CeCu2Sn2 in P4/nmm, no. 129 by DFT (r2SCAN) -> ΔHf -0.44 eV per atom
lithium strontium orthosilicate in P3121, no. 152 by DFT (r2SCAN) -> ΔHf -2.90 eV per atom
CrB-type YGe by DFT-PBEsol -> ΔHf -0.98 eV per atom
Zn2BC2 in I4/mmm by optB86b-vdW -> ΔHf 0.67 eV per atom